Calculated properties

calcium indium tin chloride CaIn$_2$SnCl$_6$ (space group R3, #146) / r2SCAN+rVV10 / energy above hull 73 meV/atom / cohesive energy 3.44 eV/atom / density 3.39 g/cm³ / formation energy with spin-orbit coupling -1.553 eV/atom
MnFe4Al3 (space group P4/mmm) / DFT-r2SCAN / resistivity times mean free path along worst axis 31.4 ×10⁻¹⁶ Ω m² / spin polarisation of current -23 %
Mg-Pd-Zn compound Mg$_8$Pd$_2$Zn (space group C2/m, #12) / DFT-r2SCAN / shear modulus 26.0 GPa / Young's modulus 67.3 GPa / Poisson ratio 0.29 / density 3.75 g/cm³ / hydrostatic bulk modulus 53.0 GPa / universal anisotropy index 0.96
silver nickel iodide Ag$_2$NiI$_4$ (space group Fmm2, #42) / r2SCAN+U+rVV10 / energy above hull 70 meV/atom / density 5.39 g/cm³ / formation energy with spin-orbit coupling -0.190 eV/atom
ordered ZnSn$_{0.5}$Si$_{0.5}$AsP (space group P1, #1) / DFT (LDA) / electron effective mass 0.08 electron masses
V2W7 (space group P-3m1) / DFT-r2SCAN / colour CIELAB (L*) 79 / colour CIELAB (a*) 1 / colour CIELAB (b*) 2 / colour CIELAB (C*) 3
α-quartz-type gallium orthoarsenate, $\mathrm{H_{i}}$ center / DD-RSH-CAM (remark: further charges may be stable) / transition level above valence band (+1/0) 6.48 eV / transition level below conduction band (+1/0) 1.47 eV / transition level above valence band (0/-1) 6.77 eV / transition level below conduction band (0/-1) 1.18 eV
YRhPdIn (space group F-43m), (110) surface, 7.0 Å film / DFT-PBEsol / surface energy 1.21 J/m²